crystal & symmetry & system & theory & remark & r2SCAN activation energy for dissociation of adsorbed H₂O [eV] & DFT-r2SCAN transition-state energy for bond cleavage in H₂O [eV] \\
\hline
Pt₅CoCaSb & No. 123 & (112) surface plane & DFT-r2SCAN & on (112), O next to Ca, H to Pt & 0.68 & -0.13 \\